Simulation summary

r2SCAN meta-GGA predicts that La6CoNi2 intermetallic in P2_1/c, no. 14 has a total magnetic moment per formula unit of 0.00 μB. DFT (PBE) gives Ni3Pd intermetallic in Fm-3m, no. 225 (remark: another spin order may be lower) a net magnetic moment of 2.17 μB/formula unit. r²SCAN+U+rVV10 gives MnTaOF5·4H2O in P2_1, no. 4 (remark: the magnetic order is undecided) a magnetic moment per formula unit of 5.0 μB. DFT (PBEsol) gives LaFe5 intermetallic in P6/mmm, no. 191 a magnetic moment of 9.58 μB/formula unit. r2SCAN meta-GGA predicts that NbCo3NiAg intermetallic in R3m, no. 160 (remark: another spin order may be lower) has a magnetic moment of 4.19 μB/formula unit. DFT (PBE) predicts that the manganese copper silicide Mn2CuSi4 in Cmcm, no. 63 (remark: another spin order may be lower) has a magnetic moment per formula unit of 1.62 μB. r2SCAN meta-GGA gives the protactinium cobalt germanide PaCoGe in C2/m, no. 12 a total magnetic moment per formula unit of 0.00 μB. r2SCAN meta-GGA gives parsonsite (Pb2UO2(PO4)2) a magnetic moment of 0.00 μB/formula unit. PBE+U gives Cu2CrSiO5 in P4/nmm (remark: another spin order may be lower) a total magnetic moment per formula unit of 2.00 μB. HSE06 hybrid DFT predicts that ZnGaPS in Pmm2, no. 25 has a magnetic moment of 0.00 μB per formula unit. r2SCAN meta-GGA gives the protactinium iron phosphide PaFe4P12 in Im-3, no. 204 a total magnetic moment per formula unit of 1.00 μB. r2SCAN meta-GGA gives the zirconium tantalum carbide Zr3TaC4 in Pm-3m, no. 221 a net moment of 0.00 μB/formula unit.